First-principles data

Within GGA-PBEsol, a neutral arsenic-site vacancy (site 1 of 3) in tetragonal ordered In0.8Ga0.2As (I-4m2) (30-atom cell, from the pure elements) is found to have a defect formation enthalpy ΔHf of 2.44 eV.